DFT results

ScVInC (P-6m2) was studied in GGA-PBEsol, where its volume of the unit cell equals 120.2 Å³, its number of formula units Z equals 2 and its volume per atom equals 15.03 Å³.

Within PET-OMat-S (machine-learned potential), cubic CdTe is found to have a volume of the unit cell of 291.1 Å³ and a number of atoms in the cell of 8.